{"formula": "Ti2AlC MAX phase", "case": "-1% biaxial strain parallel to (0001)", "xc": "vdW-DF", "density of states within about 0.2 eV of the Fermi level [states/eV per atom]": 0.351}
{"formula": "beta-NaN3", "experiment": "static permittivity 6.4", "xc": "r²SCAN+rVV10", "static dielectric constant": 4}
{"formula": "LiCa4B3O9", "sg": "C2", "xc": "a learned potential, harmonic, on a structure that the potential relaxed and DFT didn't", "lowest optical phonon at Γ (negative if imaginary) by a learned potential [cm⁻¹]": -61, "highest phonon at Γ without the LO shift by a learned potential [cm⁻¹]": 1310, "lowest phonon among the waves that double the cell (negative if imaginary) by a learned potential [cm⁻¹]": -72, "most imaginary phonon (negative, or 0 if there is none) by a learned potential [cm⁻¹]": -77, "top of the phonon spectrum by a learned potential [cm⁻¹]": 1415}
{"formula": "Ir on 3-plane ZnS on Si(110)", "xc": "PBE", "electron barrier [eV]": 0.684, "log10 of the density of mid-gap states [per eV and cm²]": 12.54, "work of separation [J/m²]": 1.02}
{"formula": "GaAlBP3", "sg": "P3m1", "xc": "PET-OMAD-S (machine-learned potential)", "shear modulus (Hill average) [GPa]": 54.10, "Young's modulus (Hill average) [GPa]": 136.9, "elastic constant C11 [GPa]": 163.7, "elastic constant C12 [GPa]": 56.40, "elastic constant C13 [GPa]": 54.43, "elastic constant C33 [GPa]": 224.6}
{"formula": "WNbMo2", "sg": "Fm-3m", "xc": "PBEsol", "density [g/cm³]": 12.26, "mean distance to the nearest neighbour [Å]": 2.742, "lattice constant a [Å]": 6.332, "mean distance from the W site to its 8 nearest neighbours [Å]": 2.742}
{"formula": "Hf2MoB6", "sg": "R-3m", "xc": "r²SCAN, from the optical spectrum", "plasma energy of the free electrons [eV]": 6.22}
{"formula": "Rb2FeO3", "sg": "C2/c", "case": "double counting: following, kelvin: 600", "xc": "PBEsol+DMFT at 600 K, paramagnetic", "paramagnet's gap by DMFT [eV]": 0.9, "paramagnet's largest lasting local moment along one axis by DMFT [μB]": 3.8, "largest instantaneous local moment along one axis by DMFT [μB]": 3.89}
{"formula": "Ca2VCo2Ge5", "sg": "Ibam", "xc": "r²SCAN", "density [g/cm³]": 6.00, "cohesive energy [eV/atom]": 4.15, "states at Fermi level [per eV per atom]": 0.50}
{"formula": "LiIrAl2", "sg": "Fm-3m", "xc": "linear response in PBEsol", "electron-phonon coupling λ": 0.44}
{"formula": "PbAu2(CN)4", "sg": "I4/mmm", "xc": "r²SCAN+rVV10", "density [g/cm³]": 6.18, "energy above competing phases [meV/atom]": 363, "cohesive energy [eV/atom]": 5.19}
{"formula": "AuGa2", "sg": "Fm-3m", "case": "at 2.5 GPa", "experiment": "AuGa2 (fluorite, Fm-3m) at ambient pressure: electron–phonon coupling constant 0.442 (single crystal, by McMillan's formula, from measured Tc, assuming mu* = 0.1)", "xc": "r²SCAN", "lowest optical phonon at the zone centre (negative if imaginary) [cm⁻¹]": 146.2, "electron-phonon coupling constant λ": 0.533, "electrons' mean free path at 300 K [nm]": 12.06}
{"formula": "RbLiZrF6", "sg": "P4/nmm", "xc": "r²SCAN", "volume [Å³/atom]": 16}
{"formula": "YNiAl2", "sg": "Cmcm", "xc": "r²SCAN", "density [g/cm³]": 4.72, "energy above competing phases [meV/atom]": -46, "cohesive energy [eV/atom]": 4.67, "states at Fermi level [per eV per atom]": 0.38}
{"formula": "SnO", "sg": "Pmn21", "case": "sheet, 2 layers", "xc": "rev-vdW-DF2", "cleavage energy [J/m2]": 0.3}
{"formula": "Pb2ZrGeO6", "sg": "Amm2", "xc": "PBEsol", "static dielectric constant": 57}
{"formula": "Mn3Br8", "sg": "C2/m", "xc": "r²SCAN+rVV10", "density [g/cm³]": 4.51, "energy above competing phases [meV/atom]": 21, "cohesive energy [eV/atom]": 3.02}
{"formula": "W4CrSiB2", "sg": "I4/mcm", "xc": "PBEsol", "magnetic moment [μB/atom]": 0.0}
{"formula": "LaB6", "sg": "Pm-3m", "case": "uniaxially strained by +1% along [001]", "experiment": "unstrained LaB6 (Pm-3m): resistivity 15 μΩ cm (300 K), electron–phonon coupling constant 0.33 (by McMillan's formula, from superconducting transition temperature); unstrained LaB6 (simple cubic, CsCl-type, Pm-3m): resistivity 15 μΩ cm (293 K)", "xc": "PBEsol", "resistivity from phonons at 300 K (in the basal plane) [μΩ cm]": 7.324, "resistivity from phonons at 300 K (along c) [μΩ cm]": 7.321, "electron-phonon coupling constant λ": 0.218, "electrons' mean free path at 300 K [nm]": 22.91}
{"formula": "half-Heusler TiPdSb", "case": "compare: mixture", "xc": "LDA", "volume in LDA [Å³ per atom]": 18.93, "formation energy in LDA [eV per atom]": -0.522, "largest moment on an atom in LDA [μB]": 0.00}
{"formula": "CsBaRh4Ge4", "sg": "P4/mmm", "case": "(001) slab, alternative slab cut", "xc": "r²SCAN", "surface energy [J/m2]": 0.5}
{"formula": "CsLi2Br3", "sg": "Immm", "xc": "r²SCAN+rVV10", "density [g/cm³]": 3.78, "energy above competing phases [meV/atom]": 3, "cohesive energy [eV/atom]": 3.25}
{"formula": "Zr2Ni7", "sg": "C2/m", "xc": "PBE", "magnetic moment [μB/atom]": 0.0}
{"formula": "AuSbF8", "sg": "P-1", "xc": "r²SCAN+D4", "calculated least direct gap [eV]": 2.67}